We ran PBEsol on HSE06 bands with spin–orbit coupling on indium nitride (InN) and found that its ab-plane electron mobility μ_e at T = 300 K is 6240 cm²/(V s), its μ_e along c at 300 K is 5772 cm²/(V s), its isotropically averaged hole mobility (T = 300 K) is 54.35 cm²/(V s), its hole mobility perpendicular to the c axis at 300 K is 57.08 cm²/(V s) and its μ_h,c (300 K) is 48.88 cm²/(V s). Experiment gives it an electron mobility of 3200 cm²/(V s) (wurtzite) and a hole mobility of 30 cm²/(V s) (wurtzite, 300 K).